DFT results

We ran HSE06 + SOC on mobile electrons in Cs3As5O9 [P31m] and found that its maximum power factor divided by relaxation time at 300 K is 3.6 ×10¹⁰ W/(m K² s), its maximum power factor divided by relaxation time at 600 K is 9.9 ×10¹⁰ W/(m K² s) and its maximum power factor divided by relaxation time at 900 K is 16 ×10¹⁰ W/(m K² s).
When cobalt aluminide (CoAl) [P6/mmm] is calculated with MACE-MPA-0 (machine-learned potential), the V/N is 13.8 Å³ per atom.
When Y incorporated on the Ca sublattice (Y_Ca) in calcium tungstate (CaWO4) [I41/a] (doped with 25% yttrium) is calculated with r²SCAN, the total spin moment per cell is 1 Bohr magnetons and the highest spin moment of any atom is 0.353 Bohr magnetons.
When C49-TiSi2 on an AlGaN2(000-1) substrate is calculated with r²SCAN with HSE06 band edges (remark: this method failed its lab check), the n-type Schottky barrier height is 1.65 eV and the p-type Schottky barrier height is 2.54 eV.
When SnY2Se4 [C2/m] is calculated with r²SCAN + SOC (remark: The undoped crystal's own electrons and holes change the coefficient by 10 μV/K or more up to 10¹⁸ per cm³ at 900 K, and the second set's often at heavier doping and lower temperature too. Those values hang on the gap, and on giving electrons and holes the same relaxation time. r2SCAN usually makes a gap too narrow. HSE06 gives these bands a gap of 1.20 eV), the σ/τ at zero doping and T = 600 K is 0.00099 ×10¹⁸ per Ω m s and the σ/τ at zero doping and T = 900 K is 0.035 ×10¹⁸ per Ω m s.
We ran r²SCAN + SOC on mobile holes (h⁺) in Cd4SiS6 [Cc] and found that its thermoelectric power at 900 K and a carrier density of 1e+18 cm⁻³ is 767 uV/K, its thermoelectric power at 900 K and a carrier density of 1e+19 cm⁻³ is 569 uV/K, its thermoelectric power at 900 K and a carrier density of 1e+20 cm⁻³ is 372 uV/K and its thermoelectric power at 900 K and a carrier density of 1e+21 cm⁻³ is 185 uV/K.
When carbon dioxide-III (under 2 GPa) is calculated with HSE06+D3, the calculated E_g (direct) is 9.145 eV and the hole conductivity effective mass (directional harmonic mean) is 2.411 m_0.
We ran r²SCAN on SnGaPt2Ca [P4/nmm] and found that its ħω_p (intraband, unscreened) is 4.66 eV, its smallest principal value of unscreened ħω_p is 2.93 eV, its lowest-energy plasmon is 14.04 eV, its −ε′/ε″ (633 nm) is 1.1, its solar-weighted absorptance of an optically thick sample is 34 % and its visible light transmittance of a 10 nm film is 42 %.
We ran r²SCAN on the (101) surface of MnGaAl [P42/mmc] (ending in half a plane of Ga over Mn) and found that its electron work function is 4.42 eV.
We ran vdW-DF-cx on Sn5Ba [P6/mmm] and found that its formation energy from the elements is -0.36 eV atom⁻¹.
We ran r²SCAN with HSE06 band edges on O incorporated on the As sublattice (O_As) in Zn2Sr2As3 [C2/m] (4i site, fractional coordinates 0.35, 0, 0.71, growth regime where this defect forms most readily) (remark: further charges may be stable) and found that its formation energy at the VBM for charge state +1 is 1.84 eV and its formation energy at the VBM for charge state -1 is 3.04 eV.
We ran GGA-PBEsol on the (010) surface of Fe2Co2Al7 [C2/m] (3.7 Å film) and found that its electron work function is 4.21 eV.